Crystal  Space group  System  Method  net spin moment [μB per atom]
orthorhombic Cr₅Pt₃  Cmmm  -  r2SCAN meta-GGA  0.42
monoclinic BiCd₂AlO₆  P2₁/c  -  r²SCAN+rVV10  0.00
rhombohedral AgPuF₆  R3̄  -  r2SCAN meta-GGA  0.38
monoclinic LiNb₂O₅  C2/m  -  HSE06 hybrid DFT  0.00
Hf5B2  I4/mmm  -  r2SCAN meta-GGA  0.00
hexagonal Mn₇P₄  P6̄m2  -  r2SCAN meta-GGA  0.00
half-Heusler FeTiTe  -  -  GGA-PBEsol  0.00
TaPd2Ni  P4/mmm  -3.6% biaxial strain in the (001) plane, other dimensions held  HSE03  0.25